Computed values

r2SCAN run on Ti6Zn5In (Immm) finished: bulk modulus B = 112 GPa
r2SCAN run on LaMg6In4 (P-6m2) finished: 11 component of the elastic stiffness tensor in Voigt notation = 60.5 GPa, 12 component of the elastic stiffness tensor in Voigt notation = 43.4 GPa, 13 component of the elastic stiffness tensor in Voigt notation = 31.8 GPa, 33 component of the elastic stiffness tensor in Voigt notation = 86.2 GPa, 44 component of the elastic stiffness tensor in Voigt notation = 30.3 GPa
r2SCAN run on La2IrGa2 (C2/m) finished: enthalpy of formation = -0.78 eV per atom
HSE06 run on Sc4CPb2 (I4/mmm) finished: single-crystal elastic constant C44 = 30.49 GPa, Poisson's ratio (Voigt–Reuss–Hill average) = 0.240, vL (polycrystal) = 4.715 km s⁻¹, transverse wave speed cT in a polycrystalline solid = 2.756 km s⁻¹, Debye temperature ΘD from the average sound velocity = 327.2 K
LDA run on Rb3O4F (100) (I4/mmm), 10.1-Å-thick slab finished: work function Φ = 3.77 eV
r²SCAN with HSE06 band edges run on Mg2Zn3SeS4 (I-4m2), F on Se's site finished: photoluminescence linewidth at 300 K for recombination of a valence-band hole with the defect in charge state 0 = 0.60 eV
r2SCAN run on fergusonite lutetium orthoniobate (C2/c) finished: αe = 3.93, polaron binding energy E_pol (electron) = 279 meV, Fröhlich polaron coupling constant for holes = 3.96, hole-polaron binding energy Eb = 281 meV, effective longitudinal optical phonon frequency = 67 meV
HSE06 run on zircon-type ScVO4 (I41/amd), interstitial H (remark: further charges may be stable) finished: photoluminescence linewidth at 300 K for recombination of a valence-band hole with the defect in charge state 0 = 0.81 eV
r²SCAN shifted to the HSE06 gap run on Rb2NiCo2S4 (Fmmm) finished: computed onset–gap separation (E_onset − E_gap) = 0.27 eV, lowest photon energy with direct absorption coefficient α_dir ≥ 10 μm⁻¹ = 2.65 eV, direct absorption coefficient at 589 nm = 0.00 per μm, η_max of an ideal 0.5 μm thick solar cell (direct transitions only) = 11.0 %
r2SCAN run on interface between TaMoN and β-Ga2O3(001) finished: interfacial energy = -1.76 J/m2
r2SCAN run on PdAu6Sn (Amm2) finished: ρλ product along the least favorable axis = 15.4 ×10⁻¹⁶ Ω m²
r2SCAN run on Y2CoNi (P21/m) finished: 4d orbital population per Y atom (occupied states) = 2.1, occupied Y 4d band centre relative to EF = -1.83 eV, 3d orbital population per Co atom (occupied states) = 7.9, occupied Co 3d band centre relative to EF = -1.88 eV, 3d orbital population per Ni atom (occupied states) = 8.9, occupied Ni 3d band centre relative to EF = -1.97 eV
r2SCAN run on CmPN3 (P21) finished: main component Vzz of the EFG tensor at P = 1.70 ×10²¹ V/m², P-site field-gradient asymmetry parameter = 0.27
r2SCAN run on BaEu4Y (P4/mmm) (remark: doubtful: it relaxed to a cell whose proportions differ from the given one's by over 8%) finished: density of electronic states g(E) within roughly 0.2 eV on either side of the Fermi level = 1.273 states/eV per atom, spin polarisation near the Fermi level = 28.76 %, largest on-site spin moment = 7.414 Bohr magnetons
r²SCAN+rVV10 run on rutile ruthenium dioxide (110)/cubic ScPt3(100) finished: W_sep = 3.05 J/m2, shortest interatomic distance across the interface = 2.07 Å, work function difference (RuO2 minus ScPt3) = 0.843 eV
r²SCAN+U+rVV10 run on AgBiMnCl6 (P-31c) finished: separation of the two highest valence bands in the VBM spin channel = 0.00 eV
r2SCAN run on MgRhCuGa (Pmmm) finished: V/N = 13.9 Å3/atom
r²SCAN+rVV10 run on NaEu2Se3 (Immm) finished: ρλ product along the least favorable axis = 81.1 ×10⁻¹⁶ Ω m², current spin polarization = 100 %
HSE06+SOC run on GaAlSb2 (P-4m2), n-type conduction finished: Seebeck coefficient at 600 K and a carrier concentration of 1e+18 cm⁻³ = -415 μV K⁻¹, Seebeck coefficient at 600 K and a carrier concentration of 1e+19 cm⁻³ = -228 μV K⁻¹, Seebeck coefficient at 600 K and a carrier concentration of 1e+20 cm⁻³ = -107 μV K⁻¹
HSE06 run on Al5P4Sb (I-4) finished: computed bandgap = 2.05 eV
r²SCAN+rVV10 run on C12H10ClF3O3 (P-1) finished: first-neighbor distance r(C–H) = 1.08 Å, first-neighbor distance r(C–O) = 1.21 Å, C–C nearest-neighbor distance = 1.34 Å, first-neighbor distance r(C–F) = 1.34 Å, first-neighbor distance r(C–Cl) = 1.72 Å
PET-MAD-S 1.6 (machine-learned potential) run on ilmenite-type cadmium metastannate, biaxial ε∥ = -2.4%, (10-10) plane finished: V/N = 12.7 Å3/atom
PBEsol+DMFT at 600 K with a fixed double counting, paramagnetic run on Hf4CoPd11 (C2/m), double counting: fixed, bands: pbesol, kelvin: 600 finished: DMFT bandgap Eg in the PM phase = 0.0 eV, m*/m_band (DMFT) = 1.70, DMFT Sommerfeld coefficient Cel/T per formula unit = 24.4 mJ/(mol K²), maximum persistent local magnetic moment along one axis in the paramagnetic state (DMFT) = 0.65 Bohr magnetons, maximum instantaneous local moment along a single axis (DMFT) = 1.49 Bohr magnetons
r²SCAN+rVV10 run on MgHgZn2Se4 (I-42m) finished: average second-order on-site IFC of Mg atoms = 104 N/m, average second-order on-site IFC of Hg atoms = 76 N/m, average second-order on-site IFC of Zn atoms = 94 N/m, average second-order on-site IFC of Se atoms = 127 N/m